With HSE06 hybrid DFT, we obtain for orthorhombic NbMo$_{4}$Si (space group Amm2, #38) a volume of the conventional unit cell of 182.6 Å³ and a number of atoms in the cell of 12.
With r2SCAN meta-GGA, we obtain for face-centered cubic Nb a unit cell volume of 75.77 Å³ and a number of atoms in the cell of 4.
Calculations on Ti3Ta3Mn6Ge5Si (space group P-62m) with r2SCAN meta-GGA yield a cell volume of 268.6 Å³ and a number of formula units Z of 1.
With r2SCAN+rVV10, we obtain for YInHf2O7 (space group Imma) a unit cell volume (Z = 4) of 557.1 Å³ and a volume per atom of 12.66 Å³.
Calculations on orthorhombic ErFeC$_{2}$ (space group Amm2, #38) with SOGGA11 yield a volume of the unit cell of 99.26 Å³ and a number of formula units Z of 2.
Calculations on Au3Al (space group Immm) with r2SCAN meta-GGA yield a volume of the unit cell (8 atoms) of 134.9 Å³.
Calculations on tetragonal Ba$_{3}$ZnN$_{2}$O (space group P4/mmm, #123) with HSE06 hybrid DFT yield a volume of the unit cell (Z = 1) of 154.3 Å³.
With HSE06 hybrid DFT, we obtain for SrCa3Ag6Ga2 (space group R3m) a volume of the unit cell (hexagonal axes) of 818.2 Å³ and a number of formula units Z of 3.